DFT results

Within HSE06 with spin–orbit coupling, the Cd₀.₀₆₂₅Mg₀.₉₃₇₅Se/AlAs₀.₁₂₅P₀.₂₅Sb₀.₆₂₅ heterojunction (substrate: Cd₀.₀₆₂₅Mg₀.₉₃₇₅Se(110)) (remark: this method failed a lab check: barrier for electrons) is found to have a conduction-band edge of the second layer above that of the first layer of 0.128 eV.

Within HSE06 with spin–orbit coupling, the GaAs/Zn₀.₉₃₇₅Cd₀.₀₆₂₅Se heterojunction (substrate: GaAs(110)) (remark: this method failed a lab check: barrier for electrons) is found to have a conduction-band edge of the second layer above that of the first layer of 0.0146 eV.

Within HSE06 with spin–orbit coupling, the Si₀.₀₆₂₅Ge₀.₉₃₇₅/Si₀.₆₂₅Ge₀.₃₇₅ heterojunction (substrate: Si₀.₂₅Ge₀.₇₅(001)) is found to have a conduction-band edge of the second layer above that of the first layer of -0.426 eV, a valence-band edge of the first layer above that of the second layer of 0.413 eV, a calculated energy gap of the first layer of 0.778 eV and a calculated energy gap of the second layer of 0.765 eV.

the β-Al₀.₂₅Ga₁.₇₅O₃/β-Ga₂O₃ heterojunction (substrate: β-Al₀.₇₅Ga₁.₂₅O₃(010)) was studied in a dielectric-dependent hybrid with spin–orbit coupling, where its conduction-band edge of the second layer above that of the first layer equals -0.245 eV, its calculated energy gap of the first layer equals 5.424 eV and its calculated energy gap of the second layer equals 5.204 eV.

the Al₀.₅₆₂₅Ga₀.₄₃₇₅As₀.₈₇₅Sb₀.₁₂₅/In₀.₆₂₅Ga₀.₃₇₅P heterojunction (substrate: In₀.₁₈₇₅Al₀.₈₁₂₅As(001)) was studied in HSE06 with spin–orbit coupling, where its conduction-band edge of the second layer above that of the first layer equals -0.432 eV, its valence-band edge of the first layer above that of the second layer equals 0.348 eV, its calculated energy gap of the first layer equals 1.743 eV and its calculated energy gap of the second layer equals 1.659 eV.

Within HSE06 with spin–orbit coupling, the In₀.₁₈₇₅Al₀.₈₁₂₅N/Al₀.₃₁₂₅Ga₀.₆₈₇₅N heterojunction (substrate: AlN(0001)) is found to have a conduction-band edge of the second layer above that of the first layer of 0.183 eV and a calculated energy gap of the second layer of 3.97 eV.

Within HSE06 with spin–orbit coupling, the Hg₀.₃₁₂₅Cd₀.₆₈₇₅Se/Zn₀.₇₅Cd₀.₂₅Se heterojunction (substrate: InP(001)) is found to have a conduction-band edge of the second layer above that of the first layer of 0.901 eV, a valence-band edge of the first layer above that of the second layer of 0.237 eV, a calculated energy gap of the first layer of 0.726 eV and a calculated energy gap of the second layer of 1.86 eV.

the Si₀.₃₄₃₇₅Ge₀.₆₅₆₂₅/Si₀.₅₆₂₅Ge₀.₄₃₇₅ heterojunction (substrate: Si₀.₅Ge₀.₅(001)) was studied in HSE06 with spin–orbit coupling, where its conduction-band edge of the second layer above that of the first layer equals -0.165 eV, its valence-band edge of the first layer above that of the second layer equals 0.209 eV, its calculated energy gap of the first layer equals 0.911 eV and its calculated energy gap of the second layer equals 0.955 eV.

the Hg₀.₅₆₂₅Mg₀.₄₃₇₅Se₀.₁₂₅Te₀.₈₇₅/Hg₀.₃₁₂₅Cd₀.₆₈₇₅S₀.₀₆₂₅Te₀.₉₃₇₅ heterojunction (substrate: CdTe(001)) was studied in HSE06 with spin–orbit coupling, where its conduction-band edge of the second layer above that of the first layer equals -0.098 eV, its valence-band edge of the first layer above that of the second layer equals -0.132 eV, its calculated energy gap of the first layer equals 0.858 eV and its calculated energy gap of the second layer equals 0.629 eV.

Within HSE06 with spin–orbit coupling, the GaAs₀.₂₅Sb₀.₇₅/AlAs heterojunction (substrate: In₀.₂₇₇Al₀.₇₂₃As(110)) is found to have a conduction-band edge of the second layer above that of the first layer of 0.0673 eV, a valence-band edge of the first layer above that of the second layer of 1.36 eV, a calculated energy gap of the first layer of 0.469 eV and a calculated energy gap of the second layer of 1.90 eV.

Within HSE06 with spin–orbit coupling, the GaAs/Al₀.₆₂₅Ga₀.₃₇₅As₀.₅₆₂₅P₀.₄₃₇₅ heterojunction (substrate: GaAs(001)) is found to have a conduction-band edge of the second layer above that of the first layer of 0.074 eV, a valence-band edge of the first layer above that of the second layer of 0.500 eV, a calculated energy gap of the first layer of 1.304 eV and a calculated energy gap of the second layer of 1.878 eV.

Within HSE06 with spin–orbit coupling, the In₀.₅₆₂₅Al₀.₁₈₇₅Ga₀.₂₅As/AlAs₀.₈₇₅Sb₀.₁₂₅ heterojunction (substrate: InP(001)) is found to have a conduction-band edge of the second layer above that of the first layer of 0.516 eV, a valence-band edge of the first layer above that of the second layer of 0.139 eV, a calculated energy gap of the first layer of 0.882 eV and a calculated energy gap of the second layer of 1.54 eV.

Within HSE06 with spin–orbit coupling, the Si₀.₁₂₅Ge₀.₈₇₅/Si heterojunction (substrate: Si₀.₃₇₅Ge₀.₆₂₅(001)) is found to have a conduction-band edge of the second layer above that of the first layer of -0.715 eV, a valence-band edge of the first layer above that of the second layer of 0.592 eV, a calculated energy gap of the first layer of 0.834 eV and a calculated energy gap of the second layer of 0.711 eV.

Within HSE06 with spin–orbit coupling, In0.25Ga0.75As0.25P0.75/GaAs on GaAs(001) is found to have a conduction-band edge of the second layer above that of the first layer of -0.183 eV, a valence-band edge of the first layer above that of the second layer of -0.269 eV, a calculated energy gap of the first layer of 1.76 eV and a calculated energy gap of the second layer of 1.30 eV.

the GaAs₀.₃₇₅Sb₀.₆₂₅/In₀.₂₅Al₀.₁₂₅Ga₀.₆₂₅As heterojunction (substrate: GaAs₀.₆₂₅Sb₀.₃₇₅(001)) was studied in HSE06 with spin–orbit coupling, where its conduction-band edge of the second layer above that of the first layer equals -0.342 eV, its valence-band edge of the first layer above that of the second layer equals 0.608 eV, its calculated energy gap of the first layer equals 0.682 eV and its calculated energy gap of the second layer equals 0.947 eV.

the In₀.₆₂₅Ga₀.₃₇₅P/AlAs heterojunction (substrate: GaAs(001)) was studied in HSE06 with spin–orbit coupling, where its conduction-band edge of the second layer above that of the first layer equals 0.111 eV, its valence-band edge of the first layer above that of the second layer equals 0.115 eV, its calculated energy gap of the first layer equals 1.745 eV and its calculated energy gap of the second layer equals 1.971 eV.